DFT (r2SCAN) run on Mn-Pd-Ni compound Mn2PdNi3 [P2/m] (remark: another spin order may be lower) finished: magnetic moment per formula unit = 9.98 μB
DFT (r2SCAN) run on GaP2H3 [Cc] finished: magnetic moment per formula unit = 0.00 μB
DFT (r2SCAN) run on barium ruthenium fluoride BaRuF6 [P-1] finished: magnetic moment per formula unit = 2.0 μB
DFT (r2SCAN) run on Na2BaSiO4 [P21/m] finished: magnetic moment per formula unit = 0.00 μB
DFT-PBEsol run on Ti2AuN [P63/mmc] finished: magnetic moment per formula unit = 0.00 μB
hybrid DFT (HSE06) run on CoPdMn2 [R-3m] (remark: another spin order may be lower) finished: magnetic moment per formula unit = 10.68 μB
HSE12 run on cubic double perovskite Sr2MnTeO6 (remark: not the ground state) finished: magnetic moment per formula unit = 5.0 μB
HSE03 run on Ti2VSe6 [C2/m] (remark: other calculations of this phase find no net moment) finished: magnetic moment per formula unit = 1.55 μB
r2SCAN+rVV10 run on barium silver germanide BaAg2Ge2 [I4/mmm] finished: magnetic moment per formula unit = 0.00 μB
PBEsol+U run on gadolinium cobalt silicide GdCoSi3 [Fmm2] (remark: another spin order may be lower) finished: magnetic moment per formula unit = 7.01 μB
DFT (r2SCAN) run on ThMgAsN [P4/nmm] finished: magnetic moment per formula unit = 0.00 μB
DFT (r2SCAN) run on Sc-Mg-Ga compound Sc5MgGa3 [P63/mcm] (remark: the magnetic order is undecided) finished: magnetic moment per formula unit = 1.43 μB